First-principles data

| compound | symmetry | theory | result |
|---|---|---|---|
| La2Ni3Pd4 | Fmmm | r2SCAN | volume of the conventional unit cell 613.3 Å³; number of atoms in the cell 36; volume per atom 17.04 Å³ |
| MnFe3Ga4 | R3 | PBEsol | volume of the conventional unit cell (hexagonal axes) 304.2 Å³; number of formula units Z 3 |
| NaNbO3 | Amm2 | r2SCAN | volume of the conventional unit cell 124.4 Å³; number of atoms in the cell 10 |
| rhombohedral GaAlNAs | R3m | LDA | volume of the conventional unit cell (hexagonal axes, 12 atoms) 193.2 Å³; volume per atom 16.10 Å³ |